Computed values

monoclinic barium gold germanide Ba2AuGe in P21/m, no. 11 was studied in DFT (r2SCAN), where its L* (CIELAB colour) equals 70, its a* value equals -4, its CIE b* equals 4 and its chroma in the CIE L*a*b* colour space equals 5.

LiMoS2 in P-1 was studied in DFT (r2SCAN), where its ω_LO,max equals 445 cm^-1.

A neutral missing N atom in orthorhombic manganese silicon nitride (MnSiN2) in Pna21, no. 33 (4a site (0.05, 0.59, 0.34), N-rich conditions) was studied in DFT (r2SCAN), where its formation energy before relaxation equals 5.18 eV and its change in total magnetic moment equals 1 μB.

Within HSE12, the (10-10) hexagonal iron aluminum germanide FeAl6Ge2 surface in P-62m, no. 189 (5.8 Å slab) is found to have an electronic density of states near the Fermi level (within about 0.2 eV) of 0.205 states/eV per atom.